First-principles data

r2SCAN+SOC gives N_{C} (site 1 of 2) in tantalum gallium carbide (Ta4GaC3) (P6_3/mmc, no. 194) (16.7% N substitution) a density of states within about 0.4 eV of the Fermi level of 0.305 states/eV per atom.

r2SCAN+rVV10 gives Cd_{Al} in ordered ZrIn0.5Al0.5 (I4/mmm, no. 139) (1-in-8 replacement) a density of states within about 0.4 eV of the Fermi level of 0.634 states/eV per atom.